DFT results

According to r²SCAN, the complex formed by a Ti substitutional on Hf and an Y substitutional on Hf in ferroelectric orthorhombic hafnium(IV) oxide (remark: the host may rearrange around Ti_Hf–Y_Hf(+1)) has a binding energy (positive if they attract) (Ti_Hf(+1) + Y_Hf(0) → Ti_Hf–Y_Hf(+1)) of 0.28 eV.
According to HSE06, Ga on Si's site next to Mg on Si's site in alpha-quartz SiO2 in P3221 has a binding energy (positive if they attract) (Fermi level at mid-gap) of -1.06 eV.
According to HSE06, Al on Zr's site next to Cl on O's site in monoclinic ZrO2 in P21/c (remark: the host may rearrange around Al_Zr–Cl_O(+4); the host may rearrange around Al_Zr(+1); the host may rearrange around Cl_O(+3)) has a binding energy (positive if they attract) (Al_Zr(+1) + Cl_O(+3) → Al_Zr–Cl_O(+4)) of 2.04 eV.
At the r²SCAN level, the complex formed by a C substitutional on N and a Fe substitutional on Ga in gallium mononitride shows a binding energy (positive if they attract) (C_N(0) + Fe_Ga(0) → C_N–Fe_Ga(0)) of 1.01 eV.
According to PBE0, In on Ga's site next to a vacancy of Ga in beta-Ga2O3 in C2/m (remark: In_Ga–v_Ga(-3) may not be converged; In_Ga–v_Ga can rearrange into a lower defect; v_Ga can rearrange into a lower defect) has a binding energy (positive if they attract) (In_Ga(0) + v_Ga(-3) → In_Ga–v_Ga(-3)) of 0.00 eV.
At the r²SCAN level, the complex formed by a Mg substitutional on Al and a Mg substitutional on Al in rhombohedral lanthanum aluminium oxide (remark: a level of Mg_Al–Mg_Al may be missing) shows a binding energy (positive if they attract) (Mg_Al(-1) + Mg_Al(-1) → Mg_Al–Mg_Al(-2)) of -0.27 eV.
According to HSE06, the complex formed by a Ga substitutional on In and interstitial O in bixbyite diindium trioxide in Ia-3 has a binding energy (positive if they attract) (Fermi level at the host's own trapped hole's level) of 0.49 eV, a binding energy (positive if they attract) (Fermi level at mid-gap) of 0.45 eV, a binding energy (positive if they attract) (Fermi level at the conduction band's bottom) of 0.18 eV and a binding energy (positive if they attract) (between neutral defects) of 0.45 eV.
At the r²SCAN level, Al on Si's site next to Mg on Si's site in 4H-SiC in P63mc shows a binding energy (positive if they attract) (Al_Si(-1) + Mg_Si(+1) → Al_Si–Mg_Si(0)) of 0.35 eV, a binding energy (positive if they attract) (Al_Si(-1) + Mg_Si(0) → Al_Si–Mg_Si(-1)) of 0.01 eV, a binding energy (positive if they attract) (Al_Si(-1) + Mg_Si(-1) → Al_Si–Mg_Si(-2)) of -0.32 eV and a binding energy (positive if they attract) (Al_Si(-1) + Mg_Si(-2) → Al_Si–Mg_Si(-3)) of -0.94 eV.
According to r²SCAN, the complex formed by a Li substitutional on Be and a vacant Be site in bromellite (beryllium monoxide) (remark: Li_Be–v_Be(+1) can rearrange into a lower defect; Li_Be–v_Be can rearrange into a lower defect) has a binding energy (positive if they attract) (Li_Be(0) + v_Be(+1) → Li_Be–v_Be(+1)) of 0.18 eV.
At the HSE06 level, the complex formed by substitutional In and interstitial Fe in elemental silicon shows a binding energy (positive if they attract) (Fermi level at the valence band's top) of 0.66 eV, a binding energy (positive if they attract) (Fermi level at mid-gap) of 0.63 eV, a binding energy (positive if they attract) (Fermi level at the conduction band's bottom) of 0.22 eV and a binding energy (positive if they attract) (between neutral defects) of 1.23 eV.
At the r²SCAN level, the complex formed by a N substitutional on S and interstitial H in 2H-moly disulfide shows a binding energy (positive if they attract) (N_S(-1) + H_i(+1) → N_S–H_i(0)) of 2.75 eV.
At the r²SCAN level, the complex formed by a W substitutional on In and a vacant Ga site in indium gallium zinc oxide in P2/m (an ordered alloy) (remark: W_In–v_Ga can rearrange into a lower defect; v_Ga can rearrange into a lower defect) shows a binding energy (positive if they attract) (W_In(+2) + v_Ga(-3) → W_In–v_Ga(-1)) of 2.22 eV.